According to r2SCAN + SOC, C$_{11}$H$_{13}$N$_{5}$ [C2/c] has a spin-orbit-induced spin splitting in the valence band of 0.00 meV, a valence-band spin-splitting constant of 0.00 eV Å, a conduction band spin-splitting energy of 0.00 meV and a conduction-band spin-splitting constant α of 0.00 eV Å.
According to r2SCAN + SOC, KSi2O4(OH) [C2/m] has a spin-orbit-induced spin splitting in the valence band of 0.00 meV, a valence-band spin-splitting constant of 0.00 eV Å, a conduction band spin-splitting energy of 0.00 meV and a conduction-band spin-splitting constant α of 0.00 eV Å.
According to r2SCAN + SOC, AgAt [F-43m] has a spin-orbit-induced spin splitting in the valence band of 4 meV and a conduction band spin-splitting energy of 0.00 meV.
At the r2SCAN + SOC level, Rb2Cd3Br8 [C2/m] shows a spin-orbit-induced spin splitting in the valence band of 0.00 meV, a valence-band spin-splitting constant of 0.00 eV Å, a conduction band spin-splitting energy of 0.00 meV and a conduction-band spin-splitting constant α of 0.00 eV Å.
According to r2SCAN + SOC, triclinic WO3 [P-1] has a spin-orbit-induced spin splitting in the valence band of 0.00 meV, a valence-band spin-splitting constant of 0.00 eV Å, a conduction band spin-splitting energy of 0.00 meV and a conduction-band spin-splitting constant α of 0.00 eV Å.
At the r2SCAN + SOC level, TeS$_{2}$ [Pbcn] shows a spin-orbit-induced spin splitting in the valence band of 0.00 meV, a valence-band spin-splitting constant of 0.00 eV Å, a conduction band spin-splitting energy of 0.00 meV and a conduction-band spin-splitting constant α of 0.00 eV Å.
At the r2SCAN + SOC level, LaInOSe$_{2}$ [P4/nmm] shows a spin-orbit-induced spin splitting in the valence band of 0.00 meV, a valence-band spin-splitting constant of 0.00 eV Å, a conduction band spin-splitting energy of 0.00 meV and a conduction-band spin-splitting constant α of 0.00 eV Å.
According to r2SCAN + SOC, Cs$_{3}$NaAu$_{2}$P$_{2}$ [Pm] has a spin-orbit-induced spin splitting in the valence band of 40 meV, a conduction band spin-splitting energy of 13 meV and a conduction-band spin-splitting constant α of 0.32 eV Å.